First-principles data

compound  symmetry  theory  remark  total magnetic moment [μB/formula unit]
NiTa2F12  P-1  HSE03  -  2.00
CrPdFe3Ni  R3m  DFT-PBEsol  doubtful: the cells may be in different spin or electronic states, so their differences needn't come from the stated change; another spin order may be lower  4.52
Ba3CoV2O9  P-3m1  DFT-PBEsol  another spin order may be lower  3.0
ScCrB4  Cmmm  DFT-PBE  -  0.00